At the DFT (r2SCAN) level, Cd$_{3}$AlGa$_{2}$Bi$_{3}$Te$_{3}$ (Cm) (Cm atomic arrangement with 56% mixed pairs) shows an energy relative to the Cm order with 67% unlike pairs of -0.174 meV/atom.